Computed values

- RuCu (space group P4mm): PBEsol ΔEf 0.25 eV/atom
- A-site-ordered perovskite SrCu3Sn4O12: r2SCAN ΔEf -1.67 eV/atom
- Mo2CuRh (space group P4/mmm): HSE06 (remark: doubtful: it includes the strain energy of another functional's geometry) ΔEf 0.14 eV/atom
- Pb5SnS5Se (space group Pm): PET-MAD-S 1.6 (machine-learned potential) ΔEf -0.66 eV/atom
- ordered Pt3Al0.5Ga0.5 (space group R-3m), superlattice with 2/2 periodicity: PBEsol ΔEf -0.58 eV/atom
- TaNbB2 (space group Amm2): r2SCAN ΔEf -0.87 eV/atom
- HgAs (space group R-3m): r²SCAN+rVV10 ΔEf 0.04 eV/atom
- SrGa2Al3TaO11 (space group P63mc): r2SCAN ΔEf -2.96 eV/atom
- Y2Ag2Au (space group I4/mmm): r2SCAN ΔEf -0.54 eV/atom
- Y3In5 (space group Cmmm): r2SCAN ΔEf -0.56 eV/atom
- Ba2AgTaO5 (space group R3): r2SCAN ΔEf -2.69 eV/atom
- Hf3Ru2Ag (space group P4/mmm): r2SCAN ΔEf -0.53 eV/atom
- Ca3Cu2In7 (space group R-3m): r2SCAN ΔEf -0.34 eV/atom
- chalcopyrite BeGeN2: r²SCAN+SOC (remark: doubtful: it includes the strain energy of another functional's geometry) ΔEf -0.76 eV/atom
- HfTeHBr (space group R3m): HSE06+D3(BJ) ΔEf -1.14 eV/atom
- Zn4CrSe5 (space group Cm): r2SCAN ΔEf -0.75 eV/atom